Calculated properties

CdZn<sub>2</sub>SeTe<sub>2</sub> in #156, +1.5% uniaxial deformation along [11-20], cell otherwise fixed / r2SCAN / theoretical smallest direct gap 0.568 eV
B20 NiSi in P213, Pb substituting for Ni, 25% Pb / HSE06 / density of states within about 0.4 eV of the Fermi level 0.391 states/eV per atom
ScGa<sub>6</sub>Al<sub>2</sub> in #14 / r2SCAN / mean Bader basin volume (Sc) 11.2 Å³ / mean Bader basin volume (Ga) 20.1 Å³ / mean Bader basin volume (Al) 14.1 Å³
Sc<sub>5</sub>Rh<sub>4</sub>Al in #123 / r2SCAN / shear modulus 56.6 GPa / Young's modulus 148 GPa / Poisson ratio 0.31 / density 6.44 g/cm³ / hydrostatic bulk modulus 128 GPa / universal anisotropy index 0.11
half-Heusler LuNiSb in #216 / r2SCAN + spin-orbit coupling (remark: The undoped crystal's own electrons and holes change the coefficient by 10 μV/K or more up to 10¹⁸ per cm³ at 300 K, up to 10¹⁹ at 600 K and up to 10²⁰ at 900 K, and the second set's often at heavier doping and lower temperature too. Those values hang on the gap, and on giving electrons and holes the same relaxation time. HSE06 gives these bands a gap of 0.31 eV) / undoped carriers of each sign (300 K) 1.4e+17 per cm³ / undoped carriers of each sign (600 K) 6.7e+18 per cm³ / undoped carriers of each sign (900 K) 3.1e+19 per cm³
CsCeCdSe<sub>3</sub> in #63 / B3LYP (remark: in its own antiferromagnetic order) / net magnetic moment 0.00 μB per atom
Au<sub>6</sub>GaSn in #148 / r2SCAN / field gradient Vzz (Ga) -7.91 ×10²¹ V/m² / field gradient's asymmetry (Ga) 0.01 / quadrupole coupling size (Ga) 32.7 MHz / highest NQR line (Ga) 16.4 MHz / field gradient Vzz (Sn) 15.5 ×10²¹ V/m² / field gradient's asymmetry (Sn) 0.04
CdBr<sub>2</sub>(0001) (P6<sub>3</sub>mc) [4H polytype]/CdAs<sub>2</sub>O<sub>6</sub>(10-10) (P-31m) interface / r2SCAN+rVV10 / work of separation 0.209 J/m² / shortest distance across 3.10 Å / interface dipole -0.347 eV
MgPd<sub>2</sub>Zn<sub>2</sub>Ga<sub>2</sub> in #166 / r2SCAN / permittivity at 633 nm (ε1) -6.3 / permittivity at 633 nm (ε2) 21
ilmenite-type CuVO3 in R-3, Cu on V's site / r2SCAN with HSE06 band edges (remark: further charges may be stable) / zero phonon line (hole capture at charge -3) 0.99 eV / relaxation energy (hole capture at charge -3) 0.01 eV / emission peak if radiative (hole capture at charge -3) 0.98 eV / emission width at 300 K (hole capture at charge -3) 0.05 eV
KCa(NH<sub>2</sub>)<sub>3</sub> in #14 / r2SCAN / electron density of states mass 0.48 m_e / effective density of conduction states at 300 K 8.4e+18 per cm³ / distance to the next conduction band 0.97 eV / hole mass 2.2 m_e / hole density of states mass 3.7 m_e / effective density of valence states at 300 K 1.8e+20 per cm³
NiP<sub>4</sub>O<sub>11</sub> in #2 / r2SCAN+U / Curie Weiss temperature 1.7 K
ordered Mg<sub>0.75</sub>Zn<sub>0.25</sub>S in #31, temperature: 300 / Boltzmann equation in the hybrid HSE06 / mean lattice thermal conductivity in HSE06 at 300 K 13.81 W/(m K) / lattice thermal conductivity in its worst direction at 300 K by the Boltzmann equation in HSE06 12.83 W/(m K) / ratio of the best direction's lattice thermal conductivity to the worst's at 300 K by the Boltzmann equation in HSE06 1.12 / mean width of the phonons, as a share of their frequency, at 300 K by the Boltzmann equation in HSE06 0.80 % / share of the lattice thermal conductivity that is tunnelling between modes at 300 K by the Boltzmann equation in HSE06 1.44 %
MgLuNO in #51 / r2SCAN / lattice constant a 4.614 Å / lattice constant b 3.828 Å / lattice constant c 6.148 Å / density 7.013 g/cm³ / mean distance to the nearest neighbour 2.074 Å
ZnTiN<sub>2</sub> in #156 / r2SCAN / net magnetic moment 0.00 μB per atom
FrGaSe<sub>2</sub> in #15 / r2SCAN+rVV10 shifted to the HSE06 gap / refractive index at 589 nm (perpendicular to the bc plane) 2.18 / refractive index at 589 nm (along b) 2.20 / refractive index at 589 nm (along c) 2.33